Calculated properties

According to HSE06, the (10-10) surface of NiAs-type NbS (P63/mmc) (11.3 Å film) has a calculated E_gap of 0.00 eV. According to r²SCAN+rVV10, Ce1 Pu2 S6 Tl3 (No. 12) has a calculated E_gap of 0.20 eV. At the HSE06 level, Na1 Se4 Sn2 Tl1 (No. 10) shows a calculated E_gap of 0.00 eV. At the r2SCAN level, Ce2 Ir4 Li1 Si3 (No. 115) shows a calculated E_gap of 0.00 eV.